Simulation summary

NaTlSe₂S in No. 8 by r2SCAN -> unit cell volume (Z = 2) 284.6 Å³, volume per atom 28.46 Å³
Sr₂ZrTiO₆ in No. 25 by rigid-ion Morse (force field) (remark: doubtful) -> unit-cell volume 133.2 Å³, number of formula units Z 1, volume per atom 13.32 Å³
SrCaC₂O₆ in No. 26 by r2SCAN -> conventional cell volume 247.6 Å³, number of formula units Z 2
Ti₃SnO₇ in No. 11 by HSE06 -> volume of the conventional unit cell (Z = 2) 262.5 Å³